DFT results

## Mn$_{2}$Fe$_{10}$CoNi in Amm2
DFT-PBEsol results
remark: doubtful
mean distance from Co to its 12 nearest neighbours: 2.451 Å